According to LDA+U, CaFeO6PbTa in F-43m (remark: another spin order may be lower) has a magnetic moment of 5.0 μB/formula unit.
According to r2SCAN meta-GGA, FeNTi2 in P63/mmc has a total magnetic moment per formula unit of 1.14 μB.
At the r2SCAN meta-GGA level, Cu5TiZn4 in P4/mmm shows a magnetic moment of 0.00 μB/formula unit.
According to r2SCAN meta-GGA, HgMgP4Sn2 in I-4 has a net magnetic moment of 0.00 μB/formula unit.
According to DFT (PBEsol), CoCu in P-6m2 has a total magnetic moment of 1.56 μB/formula unit.
At the r2SCAN meta-GGA level, LaMoSr in P4/nmm (remark: the magnetic order is undecided) shows a net moment per formula unit of 0.1 μB.
At the r2SCAN meta-GGA level, GeOY2 in I-42d shows a net moment of 0.00 μB/formula unit.
At the r2SCAN meta-GGA level, Cr4Na7O8 in P-3m1 shows a total spin moment of 0.00 μB per formula unit.
At the r²SCAN+U+rVV10 level, I4MnTi in R-3m shows a total spin moment of 0.00 μB/formula unit.
At the r²SCAN+U level, Cu3GeO4 in Pmn21 shows a total magnetic moment of 1.00 μB/formula unit.
At the r2SCAN meta-GGA level, Pd2ZnZr in Fm-3m shows a net magnetic moment of 0.00 μB/formula unit.
At the r2SCAN meta-GGA level, Nd3ON2 in P-3m1 (remark: 4f moments left out) shows a total magnetic moment of 0.00 μB/formula unit.
According to HSE12s, CaEu2In3La3Zn3 in Imm2 (remark: another spin order may be lower) has a net moment of 14.43 μB per formula unit.
According to DFT (PBEsol), Al5GeP4 in I-4m2 has a net magnetic moment of 0.00 μB per formula unit.
At the r2SCAN meta-GGA level, AlBaInSi in I41 shows a net magnetic moment of 0.00 μB per formula unit.
At the r2SCAN meta-GGA level, AuInAl in R-3m shows a net magnetic moment of 0.00 μB/formula unit.
According to r²SCAN+U, Mg2MnO6W in P-1 has a total magnetic moment of 0.00 μB per formula unit.
At the PBE0 level, Cl6Cs2LiSc in Fm-3m shows a net magnetic moment of 0.00 μB per formula unit.
At the r2SCAN meta-GGA level, SrMg2N2 in P-3m1 shows a total spin moment of 0.00 μB per formula unit.
According to r²SCANh, Mg6Nb5O17(PO4) in P1 has a net magnetic moment of 0.00 μB per formula unit.
According to revTPSS, MnFeNi2 in Cmmm has a net moment of 0.00 μB per formula unit.
At the DFT (PBE) level, HoHfTa3C5 in Cm (remark: 4f moments left out) shows a net moment per formula unit of 0.00 μB.
According to r2SCAN meta-GGA, AuCa in Pm-3m has a net magnetic moment of 0.00 μB/formula unit.
At the r²SCAN+rVV10 level, MnNb2Te6 in C2/m shows a net magnetic moment per formula unit of 0.00 μB.